DFT results

* iron(II,III) oxide (Fe$_3$O$_4$) (No. 74), transition: Curie: r2SCAN+U fit to orders, Monte Carlo Curie point from a fit to magnetic orderings 682 K; vs measured: Fe3O4 (magnetite): Curie temperature = 585 °C (endothermic peak under nitrogen, DTA)
* RbTl$_2$Cr$_3$Se$_6$ (No. 12): r2SCAN fit to orders, Monte Carlo Curie point from a fit to magnetic orderings 135 K
* SrCrF6 (C2/m): r2SCAN+U fit to orders, Monte Carlo Curie point from a fit to magnetic orderings 6 K
* europium(II) sulfate (EuSO$_4$) (No. 88), transition: Curie: r2SCAN fit to orders, Monte Carlo Curie point from a fit to magnetic orderings 11 K
* KCo$_2$F$_6$ (No. 216), transition: Curie: r2SCAN+U fit to orders, Monte Carlo Curie point from a fit to magnetic orderings 304 K
* SrCrF4 (I4/mcm): r2SCAN+U fit to orders, Monte Carlo Curie point from a fit to magnetic orderings 5 K
* MnGa4O8 (C2/m): r2SCAN+U fit to orders, Monte Carlo Curie point from a fit to magnetic orderings 22 K